DFT results

## ScVBi2O6 (space group C2/c)
PBE+U results
unit cell volume (40 atoms): 540.8 Å³